r2SCAN predicts that amorphous Ni55Ta20Si15Al10 (remark: a learned potential made the glass) has a density of states at the Fermi level of 0.57 per eV per atom and a noninteracting Sommerfeld coefficient of 1.6 ×10⁻⁴ k_B/K per atom.